DFT results

Calculations on Rb$_2$PdVS$_4$ (space group No. 70) with r2SCAN+rVV10 yield a N_4d(E$_F$) of Pd in states/(eV·Pd atom) of 0.99, a N_3d(E$_F$) of V in states/(eV·V atom) of 0.27 and a N_3p(E$_F$) of S in states/(eV·S atom) of 0.46. With r2SCAN+rVV10, we obtain for Ba$_2$AlBiSb (space group No. 59) a density of states at the Fermi energy including spin-orbit interaction of 0.31 per eV per atom. With DFT (r2SCAN), we obtain for Cr$_2$FeNi$_9$ (space group No. 123) a mean Bader charge on chromium atoms of 0.83 e, a mean Bader charge on iron atoms of 0.53 e and a mean Bader charge on nickel atoms of -0.24 e. With r2SCAN+rVV10 shifted to the HSE06 gap, we obtain for C16H26Cl2N4O4Pt (space group P-1) a refractive index extrapolated to infinite wavelength of 1.84, an electronic contribution to the dielectric constant of 3.38, an index of refraction at 589 nm of 1.91, a Δn (long-wavelength limit) of 0.238, a refractive-index anisotropy at 589 nm of 0.333 and a reciprocal dispersive power of 12. With r2SCAN+rVV10, we obtain for Rb$_5$GaI$_6$ (space group No. 12) a theoretical minimum direct band gap with spin-orbit coupling of 3.87 eV. Calculations on La3Au9Sn2 (space group Immm) with DFT (r2SCAN) yield a La 5d PDOS per atom integrated over occupied states of 2.1, an occupied La 5d band center relative to the Fermi level of -2.84 eV, a La 4f PDOS per atom integrated over occupied states of 0.2, an occupied La 4f band center relative to the Fermi level of -2.24 eV, an Au 5d PDOS per atom integrated over occupied states of 9.6 and an occupied Au 5d band center relative to the Fermi level of -4.69 eV. Calculations on SrFeN$_2$ (space group No. 2) with DFT (r2SCAN) yield a nearest-neighbour bond length d(Fe–N) of 1.74 Å and a nearest-neighbour bond length d(Sr–N) of 2.51 Å. With hybrid DFT (HSE06), we obtain for K$_2$TlGaCl$_4$ (space group No. 10) a theoretical E$_g$ of 4.35 eV. Calculations on a-HfO$_2$ covered by crystalline Ti$_3$TaN$_4$, with 2 O/nm² at the interface with DFT (r2SCAN) (remark: a learned potential made the glass; this method failed its lab check) yield an effective work function of 4.226 eV. Calculations on Nb$_4$CuTe$_8$ (space group No. 216) with PBEsol+DMFT yield a largest persistent d-electron local moment in the paramagnet of 0.291 μB, a maximum equal-time d-shell moment of 1.783 μB and a m*/m$_{band}$ of 1.173. With DFT (r2SCAN), we obtain for Ti$_5$NbIn$_4$ (space group No. 123) (remark: elastically unstable) a volumetric mass density of 6.93 g/cm3. With r2SCAN+U shifted to the HSE06 gap, we obtain for Ce$_4$MgTi$_3$O$_{12}$ (space group No. 2) a refractive index n for 589 nm light polarised at 11° to the c axis of 1.76, a n$_a$(589 nm) of 2.62 and a real part of the refractive index at 589 nm with the electric field 12° off the b axis of 3.00. Calculations on LaCoIn$_5$ (space group No. 123) with DFT (r2SCAN) yield a root-mean-square displacement of lanthanum along the c axis at 298 K of 0.083 Å, a square root of the mean-square displacement (MSD) of La along an axis normal to c at 298 K of 0.074 Å, a root-mean-square displacement of cobalt along the c axis at 298 K of 0.095 Å, a square root of the mean-square displacement (MSD) of Co along an axis normal to c at 298 K of 0.085 Å, a root-mean-square displacement of indium along the c axis at 298 K of 0.101 Å and a square root of the mean-square displacement (MSD) of In along an axis normal to c at 298 K of 0.104 Å. Calculations on the (101) YSc surface (space group No. 51) (outermost layer Sc, subsurface Sc) with DFT (r2SCAN) yield a work function φ of 2.99 eV. With DFT (r2SCAN), we obtain for TiCuGeSi (space group No. 129) a bulk modulus B$_0$ of 132 GPa. With mBJ, we obtain for a neutral Cr-on-Si antisite defect (Cr$_{Si}$) in CrSi$_2$ (space group No. 70) (supercell size: 36 atoms) a theoretical gap between the highest occupied and lowest unoccupied levels of 0.000 eV. With DFT (r2SCAN), we obtain for Ca$_2$MgZn$_3$Sn$_4$ (space group No. 115) an electric field gradient V$_{zz}$ at Ca of 0.91 ×10²¹ V/m², an EFG asymmetry (Ca) of 0.42, an unsigned quadrupole coupling constant (QCC) of Ca of 0.899 MHz, a frequency of the uppermost Ca NQR line of 0.189 MHz, an electric field gradient V$_{zz}$ at Mg of -0.82 ×10²¹ V/m² and an EFG asymmetry (Mg) of 0.00. With OFR2, we obtain for a neutral Al-on-Mo antisite in MoIr5Al4 (space group P4/mmm) (40-atom cell, from the pure elements) (remark: doubtful: it includes the strain energy of another functional's geometry) a ΔE$_f$ of -0.11 eV. Calculations on Ag$_2$Cu$_2$TeO$_6$ (space group No. 12) with DFT (r2SCAN) yield an elastic modulus c$_{44}$ of 6.4 GPa, an elastic modulus c$_{55}$ of 13.6 GPa, an elastic modulus c$_{66}$ of 42.9 GPa, an elastic modulus c$_{15}$ of -3.0 GPa, an elastic modulus c$_{25}$ of 5.6 GPa and an elastic modulus c$_{35}$ of 39.3 GPa. With r2SCAN+rVV10 with HSE06 band edges, we obtain for the bismuth trifluoride (101) (Pnma)/SrIn$_2$P$_2$(0001) (P6$_3$/mmc) interface a VBM of BiF$_3$ relative to SrIn$_2$P$_2$ of -4.47 eV. Calculations on the (111) antifluorite Be$_2$C surface (outermost layer Be, subsurface C, from the bulk band edges) with hybrid DFT (HSE06) yield a conduction band minimum below the vacuum level of 1.77 eV. Calculations on Ca$_3$Pt$_2$Zn$_2$As$_4$ (space group No. 164) with DFT (r2SCAN) yield a N_3d(E$_F$) of Ca in states/(eV·Ca atom) of 0.16, a N_5d(E$_F$) of Pt in states/(eV·Pt atom) of 0.53, a N_3d(E$_F$) of Zn in states/(eV·Zn atom) of 0.002, a N_4s(E$_F$) of As in states/(eV·As atom) of 0.012 and a N_4p(E$_F$) of As in states/(eV·As atom) of 0.37. With RS-DDH+SOC, we obtain for BaSr$_3$Li$_3$AgAs$_4$ (space group No. 8) a theoretical E$_g$ of 1.29 eV. With DFT (r2SCAN), we obtain for Hf$_2$Ta$_4$C$_3$P$_3$ (space group No. 15) a g(E$_F$) of 0.23 per eV per atom.